Formula & Symmetry & System & Method & Remark & Surface semilocal electron affinity [eV] & Surface semilocal ionisation energy [eV] \\
\hline
Pr2VO4(AsO4) & I-4m2, tetragonal & (100) facet & r²SCAN+rVV10 & 4f levels left out & 3.99 & 7.86 \\
BaSb2O4(100) & C2/m, monoclinic & - & r²SCAN+rVV10 & - & 2.22 & 5.58 \\